Simulation summary

When MnAgP2O7 in P21/c is calculated with r²SCAN+U, the volume scaling exponent of the magnetic moment is 0.09 and the bulk modulus is 75.8 GPa.

We ran r²SCAN+SOC on electrons as charge carriers in Zn4P6N12Se in I-43m and found that its maximum PF/τ at 300 K is 5.4 ×10¹⁰ W/(m K² s), its maximum PF/τ at 600 K is 17 ×10¹⁰ W/(m K² s) and its maximum PF/τ at 900 K is 30 ×10¹⁰ W/(m K² s).

We ran AM05 on In5Au3Ag3Co in P3m1 and found that its total magnetic moment per atom is 0.13 Bohr magnetons per atom.

When AlIrO4 in Pmmn is calculated with MACE-MPA-0 (machine-learned potential), the ΔE_f is -1.80 eV atom⁻¹.

We ran r²SCAN on PbAgY in P-62m and found that its calculated density is 9.08 g/cm³, its formation energy with respect to competing phases is 19 meV atom⁻¹, its cohesion energy is 3.77 eV atom⁻¹ and its density of states at the Fermi energy is 0.13 per eV per atom.

When AcCr4Se8 in R-3m is calculated with r²SCAN+rVV10, the orbital-resolved DOS at E_F for Cr 3d (eV⁻¹ per Cr atom) is 0.20, the orbital-resolved DOS at E_F for Ac 6d (eV⁻¹ per Ac atom) is 0.029, the orbital-resolved DOS at E_F for Ac 5f (eV⁻¹ per Ac atom) is 0.025 and the orbital-resolved DOS at E_F for Se 4p (eV⁻¹ per Se atom) is 0.35.

We ran HSE06 on Zr2MgSe4 in P2/m and found that its calculated bandgap energy is 0.00 eV.

When C2H8IN in C2/m (at 4.5 GPa) is calculated with rVV10 (remark: doubtful), the directional harmonic mean hole mass ⟨1/m_h*⟩⁻¹ is 2.133 m₀.

We ran mTASK on a neutral Mo-on-W antisite in WMo3C4 in Pmn21 (32-atom cell) and found that its mean density of states in a window of roughly ±0.4 eV centred on E_F is 0.186 states/eV per atom.

When a film of NiAl(110) on Ca-terminated CaTiO3(010) is calculated with r²SCAN+rVV10 (remark: this method failed a lab check: a work of adhesion's change between two substrates), the W_sep is 1.14 J/m2, the W_adh (upper limit 2 × metal surface energy) is 1.14 J/m2 and the contact angle is 116 °.

We ran r²SCAN with HSE06 band edges on a H interstitial in NaS2 in I-42d (in the growth that favours it most) and found that its E_form (E_F at midgap) is 0.89 eV.

When Mn2MgO4 in Cm is calculated with r²SCAN+U, the K/G is 2.54, the longitudinal acoustic velocity is 7.54 km/s, the sound velocity v_T (shear mode) is 3.83 km/s, the v_m is 4.30 km/s, the Debye temperature θ_D is 580 K and the κ_ph,min is 1.7 W/m·K.